compound  symmetry  method  result
Mg₄Ag₂In  No. 166  r2SCAN meta-GGA  elastic constant C11 91.6 GPa; elastic constant C12 48.6 GPa; elastic constant C13 28.7 GPa; elastic constant C33 72.5 GPa; elastic constant C44 18.1 GPa; elastic constant C14 -10.8 GPa
Sr₂Mg₃In  No. 166  r2SCAN meta-GGA  elastic constant C11 60.3 GPa; elastic constant C12 17.3 GPa; elastic constant C13 14.9 GPa; elastic constant C33 61.8 GPa; elastic constant C44 20.4 GPa; elastic constant C14 4.3 GPa
YAgAl  No. 44  r2SCAN meta-GGA  elastic constant C44 43.3 GPa; elastic constant C55 56.0 GPa; elastic constant C66 41.7 GPa
Fe₅Pt  No. 65  r2SCAN meta-GGA  elastic constant C44 124 GPa; elastic constant C55 51.4 GPa; elastic constant C66 117 GPa